{"formula": "NiCo3O8", "sg": "R-3m", "xc": "r2SCAN+U+rVV10 shifted to the HSE06 gap", "computed blueshift of the absorption onset from the bandgap [eV]": 0.25, "direct absorption onset at α = 10 μm⁻¹ [eV]": 2.73, "direct absorption coefficient at 589 nm [per μm]": 0.00, "ideal PCE at 0.5 μm absorber thickness (direct transitions only) [%]": 12.0}
{"formula": "Ru2PbO6", "sg": "P-31m", "xc": "r2SCAN shifted to the HSE06 gap", "computed blueshift of the absorption onset from the bandgap [eV]": 0.36, "direct absorption onset at α = 10 μm⁻¹ [eV]": 1.80, "direct absorption coefficient at 589 nm [per μm]": 44, "ideal PCE at 0.5 μm absorber thickness (direct transitions only) [%]": 21.8}
{"formula": "SnThNa2Se4", "sg": "P2/m", "xc": "r2SCAN+rVV10 shifted to the HSE06 gap", "computed blueshift of the absorption onset from the bandgap [eV]": 0.89, "direct absorption onset at α = 10 μm⁻¹ [eV]": 2.72, "direct absorption coefficient at 589 nm [per μm]": 0.14, "ideal PCE at 0.5 μm absorber thickness (direct transitions only) [%]": 9.8}
{"formula": "Bi2ErTl3Se6", "sg": "C2/m", "xc": "r2SCAN+rVV10 shifted to the HSE06 gap", "remark": "4f levels left out", "computed blueshift of the absorption onset from the bandgap [eV]": 0.68, "direct absorption onset at α = 10 μm⁻¹ [eV]": 2.23, "direct absorption coefficient at 589 nm [per μm]": 7.4, "ideal PCE at 0.5 μm absorber thickness (direct transitions only) [%]": 14.6}
{"formula": "Fe4Zn3Bi6O24", "sg": "P-1", "xc": "r2SCAN+U shifted to the HSE06 gap", "computed blueshift of the absorption onset from the bandgap [eV]": 0.29, "direct absorption onset at α = 10 μm⁻¹ [eV]": 2.09, "direct absorption coefficient at 589 nm [per μm]": 10, "ideal PCE at 0.5 μm absorber thickness (direct transitions only) [%]": 23.5}
{"formula": "VKBrCl6", "sg": "C2", "xc": "r2SCAN+rVV10 shifted to the HSE06 gap", "computed blueshift of the absorption onset from the bandgap [eV]": 0.03, "direct absorption onset at α = 10 μm⁻¹ [eV]": 3.77, "direct absorption coefficient at 589 nm [per μm]": 0.00, "ideal PCE at 0.5 μm absorber thickness (direct transitions only) [%]": 10.6}
{"formula": "FrPbBi", "sg": "Imm2", "xc": "r2SCAN+rVV10 shifted to the HSE06 gap", "computed blueshift of the absorption onset from the bandgap [eV]": 0.46, "direct absorption onset at α = 10 μm⁻¹ [eV]": 1.62, "direct absorption coefficient at 589 nm [per μm]": 68, "ideal PCE at 0.5 μm absorber thickness (direct transitions only) [%]": 19.1}
{"formula": "NpHgRb2Br6", "sg": "R-3", "xc": "r2SCAN+rVV10 shifted to the HSE06 gap", "computed blueshift of the absorption onset from the bandgap [eV]": 0.07, "direct absorption onset at α = 10 μm⁻¹ [eV]": 1.94, "direct absorption coefficient at 589 nm [per μm]": 23, "ideal PCE at 0.5 μm absorber thickness (direct transitions only) [%]": 18.2}
{"formula": "ordered Hf0.75Ti0.25S2", "sg": "R-3m", "xc": "r2SCAN+rVV10 shifted to the HSE06 gap", "computed blueshift of the absorption onset from the bandgap [eV]": 0.11, "direct absorption onset at α = 10 μm⁻¹ [eV]": 2.38, "direct absorption coefficient at 589 nm [per μm]": 4.7, "ideal PCE at 0.5 μm absorber thickness (direct transitions only) [%]": 29.1}
{"formula": "BiLi2SbSe4", "sg": "P2/m", "xc": "r2SCAN shifted to the HSE06 gap", "computed blueshift of the absorption onset from the bandgap [eV]": 0.44, "direct absorption onset at α = 10 μm⁻¹ [eV]": 2.22, "direct absorption coefficient at 589 nm [per μm]": 7.7, "ideal PCE at 0.5 μm absorber thickness (direct transitions only) [%]": 23.5}
{"formula": "DyGdCCl2", "sg": "P3m1", "xc": "r2SCAN+rVV10 shifted to the HSE06 gap", "remark": "4f levels left out", "computed blueshift of the absorption onset from the bandgap [eV]": 0.04, "direct absorption onset at α = 10 μm⁻¹ [eV]": 1.40, "direct absorption coefficient at 589 nm [per μm]": 19, "ideal PCE at 0.5 μm absorber thickness (direct transitions only) [%]": 32.2}
{"formula": "Ce2TlK3Se6", "sg": "C2/m", "xc": "r2SCAN+rVV10 shifted to the HSE06 gap", "computed blueshift of the absorption onset from the bandgap [eV]": 0.15, "direct absorption onset at α = 10 μm⁻¹ [eV]": 1.81, "direct absorption coefficient at 589 nm [per μm]": 11, "ideal PCE at 0.5 μm absorber thickness (direct transitions only) [%]": 27.5}
{"formula": "zirconium triselenide (ZrSe3)", "sg": "P2_1/m", "xc": "r2SCAN+rVV10 shifted to the HSE06 gap", "computed blueshift of the absorption onset from the bandgap [eV]": 0.60, "direct absorption onset at α = 10 μm⁻¹ [eV]": 2.10, "direct absorption coefficient at 589 nm [per μm]": 10, "ideal PCE at 0.5 μm absorber thickness (direct transitions only) [%]": 16.5}
{"formula": "TlFr2As", "sg": "Amm2", "xc": "r2SCAN shifted to the HSE06 gap with spin–orbit coupling", "computed blueshift of the absorption onset from the bandgap [eV]": 0.04, "direct absorption onset at α = 10 μm⁻¹ [eV]": 1.31, "direct absorption coefficient at 589 nm [per μm]": 25, "ideal PCE at 0.5 μm absorber thickness (direct transitions only) [%]": 9.6}
{"formula": "NbSeCl", "sg": "R3m", "xc": "r2SCAN+rVV10 shifted to the HSE06 gap", "computed blueshift of the absorption onset from the bandgap [eV]": 0.48, "direct absorption onset at α = 10 μm⁻¹ [eV]": 2.25, "direct absorption coefficient at 589 nm [per μm]": 5.1, "ideal PCE at 0.5 μm absorber thickness (direct transitions only) [%]": 16.5}
{"formula": "Na2CaBiH", "sg": "P4/mmm", "xc": "r2SCAN shifted to the HSE06 gap with spin–orbit coupling", "computed blueshift of the absorption onset from the bandgap [eV]": 1.05, "direct absorption onset at α = 10 μm⁻¹ [eV]": 2.19, "direct absorption coefficient at 589 nm [per μm]": 8.3, "ideal PCE at 0.5 μm absorber thickness (direct transitions only) [%]": 3.9}